formula; symmetry; case; theory; result
AuZn2Ga; P4/mmm; -; HSE; energy of formation -0.1 eV/atom
Y12Ni6Au; Im-3; -; r²SCAN; "mean Bader charge (Y) 1.25 e; mean Bader charge (Ni) -1.82 e; mean Bader charge (Au) -2.69 e"
La6AgIn; I4/mmm; -; r²SCAN; "field gradient Vzz (Ag) -2.63 ×10²¹ V/m²; field gradient's asymmetry (Ag) 0.00; field gradient Vzz (In) -5.37 ×10²¹ V/m²; field gradient's asymmetry (In) 0.00; quadrupole coupling size (In) 100 MHz; highest NQR line (In) 16.7 MHz"
URu2Zn20; Fd-3m; -; r²SCAN; "electrons per atom (filled shells, Zn 3d) 10; band centre from the Fermi level (filled shells, Zn 3d) -7.35 eV"
rock-salt PbTe; Fm-3m; holes; HSE06 + spin-orbit coupling; "Seebeck coefficient at 900 K (doping 1e+18 per cm³) 4 μV/K; Seebeck coefficient at 900 K (doping 1e+19 per cm³) 155 μV/K; Seebeck coefficient at 900 K (doping 1e+20 per cm³) 279 μV/K; Seebeck coefficient at 900 K (doping 1e+21 per cm³) 138 μV/K"
La2RuRh3Ge4; P-4m2; -; r²SCAN; "shear modulus 72.8 GPa; Young's modulus 183 GPa; Poisson ratio 0.26; density 8.69 g/cm³; hydrostatic bulk modulus 125 GPa; universal anisotropy index 0.28"
ScZrZnGa3Al10; P4mm; -; r²SCAN; volume 16 Å³/atom
LaIrPd; Imma; -; r²SCAN; "shear modulus 45.5 GPa; Young's modulus 124 GPa; Poisson ratio 0.36; density 12.5 g/cm³; hydrostatic bulk modulus 149 GPa; universal anisotropy index 0.51"